tetragonal ZnCN₂ (space group #122) by DD-RSH-CAM with spin-orbit coupling => theoretical smallest vertical gap relative to the band gap Eg, both from DD-RSH-CAM 0.42 eV
rhombohedral Lu₄Ra₃O₉ (space group #166) by DD-RSH-CAM with spin-orbit coupling => theoretical smallest vertical gap relative to the band gap Eg, both from DD-RSH-CAM 0.07 eV